First-principles data

DFT-PBE predicts that ordered Sn0.25Si0.25Ge0.5 (P-4m2) has a conventional cell volume (4 atoms) of 102.6 Å³.

DFT-HSE06 gives Y2MnIrO6 (P21/c) a conventional cell volume of 225.4 Å³ and a number of formula units Z of 2.

DFT-PBE predicts that marcasite-type OsP2 (Pnnm) has a conventional cell volume (Z = 2) of 90.57 Å³.

PET-OMat-S (machine-learned potential) gives RbOs2O6 (Fd-3m) a conventional cell volume of 1078 Å³ and a number of formula units Z of 8.